Simulation summary

BaCoSiO4 (P6_3) by HSE06+D3 → magnetic moment 0.00 μB/atom
Ca2AuZn (Amm2) by r2SCAN → magnetic moment 0.00 μB/atom
Ba4SbCl5 (Immm) by r2SCAN → magnetic moment 0.00 μB/atom
FeSb2O6 (P42/mnm) by HSE06 → magnetic moment 0.00 μB/atom